Simulation summary

r²SCAN predicts that CdMg$_{2}$Zn$_{2}$O$_{5}$ in C2 has a volume of the conventional unit cell of 252.3 Å³ and a number of formula units Z of 2.
r²SCAN gives LaSc$_{2}$In$_{3}$ in P4/mmm a volume of the conventional unit cell (6 atoms) of 150.1 Å³ and a volume per atom of 25.02 Å³.
r²SCAN gives ZrTi$_{2}$N$_{3}$ in C2/m a volume of the conventional unit cell (Z = 4) of 250.9 Å³ and a volume per atom of 10.46 Å³.
r²SCAN+rVV10 predicts that Fe$_{4}$OS$_{3}$ in P4mm has a volume of the conventional unit cell of 139.0 Å³, a number of formula units Z of 1 and a volume per atom of 17.38 Å³.
r²SCAN predicts that Ga7BN8 in Pm has a volume of the conventional unit cell of 168.8 Å³ and a number of atoms in the cell of 16.
r²SCAN+rVV10 gives C$_{16}$H$_{10}$Se$_{4}$ in P2$_{1}$/c a volume of the conventional unit cell (Z = 2) of 714.0 Å³.
PBE+U predicts that Li$_{5}$FeNi$_{4}$O$_{10}$ in R$\bar{3}$m has a volume of the conventional unit cell (hexagonal axes, Z = 3) of 531.0 Å³.
r²SCAN predicts that Tl$_{3}$CrO$_{3}$ in P6$_{3}$/m has a volume of the conventional unit cell of 304.2 Å³ and a number of formula units Z of 2.
r²SCAN gives CoGaAl in Pnma a volume of the conventional unit cell of 176.2 Å³ and a number of atoms in the cell of 12.
r²SCAN predicts that Mg$_{2}$SiB$_{2}$ in P$\bar{6}$m2 has a volume of the conventional unit cell (Z = 1) of 63.90 Å³.
GGA-PBEsol gives delafossite ScCuO$_{2}$ in R$\bar{3}$m a volume of the conventional unit cell (hexagonal axes) of 151.3 Å³, a number of formula units Z of 3 and a volume per atom of 12.61 Å³.
r²SCAN+rVV10 gives Ca(OH)$_{2}$·H$_{2}$O in Pm a volume of the conventional unit cell of 67.84 Å³ and a number of atoms in the cell of 8.
LDA gives LiNbOsPb in F-43m a volume of the conventional unit cell of 257.3 Å³ and a number of formula units Z of 4.
PBE0 gives Ba16Hf7ZrO32 in P4/mmm a volume of the conventional unit cell of 934.1 Å³, a number of formula units Z of 1 and a volume per atom of 16.68 Å³.
SevenNet-l3i5 (machine-learned potential) gives BaMnP$_{2}$Se$_{8}$ in P$\bar{3}$ a volume of the conventional unit cell of 319.8 Å³ and a number of atoms in the cell of 12.
r²SCAN predicts that Ti$_{9}$Rh$_{7}$ in Cm has a volume of the conventional unit cell of 489.0 Å³, a number of formula units Z of 2 and a volume per atom of 15.28 Å³.
GGA-PBEsol gives VBiO$_{5}$ in C2/c a volume of the conventional unit cell of 444.3 Å³, a number of formula units Z of 4 and a volume per atom of 15.87 Å³.
r²SCAN+rVV10 gives potassium lead tribromide in Cmcm a volume of the conventional unit cell of 677.6 Å³, a number of atoms in the cell of 20 and a volume per atom of 33.88 Å³.
r²SCAN gives rhombohedral samarium aluminate a volume of the conventional unit cell (hexagonal axes) of 311.4 Å³ and a number of atoms in the cell of 30.
PET-MAD-S 1.6+D3(BJ) (machine-learned potential) gives Hf$_{2}$ZrSe$_{6}$ in C2/m a volume of the conventional unit cell (18 atoms) of 454.3 Å³ and a volume per atom of 25.24 Å³.
vdW-DF2 predicts that NaTe in R3m has a volume of the conventional unit cell (hexagonal axes, 12 atoms) of 412.9 Å³.
PET-OMat-S (machine-learned potential) gives Y$_{4}$RuCu$_{3}$ in P4/mmm a volume of the conventional unit cell of 165.1 Å³, a number of formula units Z of 1 and a volume per atom of 20.64 Å³.
r²SCAN predicts that rock-salt rubidium iodide in Fm$\bar{3}$m has a volume of the conventional unit cell of 406.0 Å³ and a number of formula units Z of 4.
GGA-PBEsol predicts that LuHfSbTe in R3m has a volume of the conventional unit cell (hexagonal axes) of 301.8 Å³ and a number of atoms in the cell of 12.
GGA-PBEsol predicts that Mg4La4Zn3CdIn4 in P-43m has a volume of the conventional unit cell of 385.8 Å³, a number of formula units Z of 1 and a volume per atom of 24.12 Å³.
r²SCAN+rVV10 predicts that KCuTe$_{2}$ in P4/nmm has a volume of the conventional unit cell of 229.6 Å³ and a number of formula units Z of 2.
GGA-PBEsol gives Cu$_{2}$HgGeTe$_{4}$ in Pmn2$_{1}$ a volume of the conventional unit cell of 449.8 Å³ and a number of formula units Z of 2.
PBE+U gives Li$_{2}$ZnV$_{3}$O$_{8}$ in P31c a volume of the conventional unit cell of 295.4 Å³ and a number of formula units Z of 2.
GGA-PBEsol gives scandium thiophosphate in I$\bar{4}$ a volume of the conventional unit cell (12 atoms) of 253.2 Å³.
MACE-MPA-0 (machine-learned potential) gives TaCu5 in P4/mmm a volume of the conventional unit cell (Z = 1) of 78.15 Å³.
r²SCAN predicts that Sc$_{2}$CoCuSn$_{2}$ in P3m1 has a volume of the conventional unit cell of 113.2 Å³ and a number of atoms in the cell of 6.
HISS gives Hf$_{2}$MnPd in Fm$\bar{3}$m a volume of the conventional unit cell of 273.4 Å³, a number of atoms in the cell of 16 and a volume per atom of 17.09 Å³.